First-principles data

AlMn3C (No. 221)
functional: DFT-r2SCAN
share of the positive part of the expansion at 300 K that modes with a negative Grüneisen parameter cancel, by r2SCAN: 0.00 %
mean linear thermal expansion at 300 K in the full quasi-harmonic approximation by r2SCAN: 8.6 10⁻⁶/K
mismatch between 21 × 10⁻⁶/K and the mean linear thermal expansion at 300 K by r2SCAN: 12.6 10⁻⁶/K